Computed values

## δ-erbium(III) sulfide
r2SCAN shifted to the HSE06 gap results
refractive index at long wavelengths: 2.44
electronic permittivity: 5.97
refractive index at 589 nm: 2.58
birefringence at long wavelengths: 0.031
birefringence at 589 nm: 0.046
onset of direct absorption at 1 per μm: 3.08 eV

## Ge1 O6 Sc2 Zn1 [R3]
r2SCAN results
largest Pockels coefficient: 3.06 pm/V
largest n3r: 27.6 pm/V
largest n3r over the permittivity along the field: 1.46 pm/V

## BaPd3In [Imma]
r2SCAN results
interband ε2 (0.5 eV): 42
interband ε2 (0.75 eV): 31
interband ε2 (1 eV): 18
interband ε2 (1.25 eV): 16
interband ε2 (1.5 eV): 16
interband ε2 (2 eV): 20

## barium titanium nitride Ba5Ti2N6 [P-1], neutral vacancy on the Ti sublattice, 2i, frac. coords. 0.45 0.65 0.31, μ_Ti at the Ti-rich limit
r2SCAN results
unrelaxed formation energy: 12.34 eV
change of net moment: 2 μB

## Co3Ni4Cu [P2/m]
PBEsol results
density of states within about 0.4 eV of the Fermi level: 1.268 states/eV per atom
spin polarisation near the Fermi level: -64.34 %
largest spin moment on one atom: 1.652 μB

## antiperovskite La3InO [Pm-3m], at 1.5 GPa
r2SCAN results
remark: without LO-TO splitting
top optical phonon: 346 cm-1

## La6Sn2CN [Fm-3m]
r2SCAN results
elastic constant (C11): 140 GPa
elastic constant (C12): 36.0 GPa
elastic constant (C44): 39.6 GPa

## Ge1 Mg1 O8 P2 [C2/m], uniaxially strained by +2% along [001], zero transverse strain
PBEsol results
static permittivity: 9.9